First-principles data

RhAgRb2F6 in Fm-3m, #225 by DFT-HSE06 → cell volume V (40 atoms) 676.1 Å³, volume per atom 16.90 Å³
TaScS2 in P-3m1, #164 by DFT-PBE → volume of the unit cell 65.18 Å³, number of atoms in the cell 4
InCu2Ni2Pd in P3m1, #156 by SevenNet-l3i5 (machine-learned potential) → conventional cell volume 81.38 Å³, number of atoms in the cell 6, volume per atom 13.56 Å³
InBiS2 in C2/m by TM → conventional cell volume (Z = 4) 406.7 Å³
VTaCN in P31m, #157 by PET-OMAD-S (machine-learned potential) → cell volume 118.1 Å³, number of atoms in the cell 12
NiPdGe2 in Pmn21, #31 by DFT-r2SCAN → cell volume 118.4 Å³, number of atoms in the cell 8
WInCsO4BrCl in P-1, #2 by DFT-HSE06 → cell volume V (18 atoms) 440.3 Å³
GaB3N3As in Pmm2, #25 by GFN1-xTB (tight binding) → unit-cell volume (8 atoms) 95.52 Å³
NbTaN2 in Imm2, #44 by DFT-PBEsol → cell volume 85.18 Å³, number of formula units Z 2
NiTlF7 in P21, #4 by r2SCAN+U → unit cell volume 218.5 Å³, number of formula units Z 2, volume per atom 12.14 Å³
Zn3BeS3Se in R3m, #160 by SevenNet-l3i5 (machine-learned potential) → unit cell volume (hexagonal axes) 470.6 Å³, number of formula units Z 3
CrW4Si3 in I4/mcm, #140 by DFT-r2SCAN → volume of the unit cell 442.9 Å³, number of atoms in the cell 32
AcCs3F6 in R3, #146 by DFT-r2SCAN → conventional cell volume (hexagonal axes, Z = 3) 808.5 Å³
BiHg3Sr in I4mm, #107 by DFT-r2SCAN → unit cell volume 301.3 Å³, number of formula units Z 2
Ga2Ag3Sr in P6/mmm, #191 by DFT (LDA) → unit-cell volume (6 atoms) 118.2 Å³
ZnZrCd in P4/nmm, #129 by DFT-r2SCAN → cell volume V (Z = 2) 116.6 Å³, volume per atom 19.44 Å³
Ag2CoAl3 in P3m1 by EAM (force field) (remark: doubtful: it relaxed to a cell whose proportions differ from the given one's by over 8%) → volume of the conventional unit cell 95.25 Å³, number of atoms in the cell 6, volume per atom 15.87 Å³
TiHfC2 in I41/amd, #141 by DFT-r2SCAN → unit cell volume 182.1 Å³, number of atoms in the cell 16, volume per atom 11.38 Å³
BaSrZnSi in R3m by DFT (LDA) → cell volume (hexagonal axes, 12 atoms) 375.3 Å³
Ga4Cu5Ca2 in Fmmm, #69 by DFT-r2SCAN → cell volume V (44 atoms) 751.1 Å³, volume per atom 17.07 Å³
RuWVC in P-6m2, #187 by DFT-PBEsol → unit-cell volume 95.42 Å³, number of atoms in the cell 8
NbAs in P-6m2 by DFT (LDA) → unit cell volume 34.06 Å³, number of formula units Z 1
monoclinic NiNaO2 by B3LYP → unit cell volume (Z = 2) 80.48 Å³
Sn4Ni3Au in P2/m, #10 by SevenNet-l3i5 (machine-learned potential) → cell volume 150.7 Å³, number of atoms in the cell 8